DFT results

compound & space group & method & area-weighted mean surface energy from the Wulff construction [J m⁻²] & largest {hkl} Wulff area fraction [%] & particle flatness (Wulff model) & Wulff shape elongation & equilibrium crystal shape (ECS) sphericity Ψ & E_form (5 nm NP) [eV/atom] \\
\hline
Ta2NbCdP2S2 & Pmn21 & r²SCAN & 0.60 & 72 & 5.2 & 1.03 & 0.61 & -0.858 \\